## AgIn3Sn2Se8 (No. 160)
r2SCAN+rVV10 results
imaginary part of the dielectric constant due to interband transitions at 3 eV: 5.6
imaginary part of the dielectric constant due to interband transitions at 5 eV: 10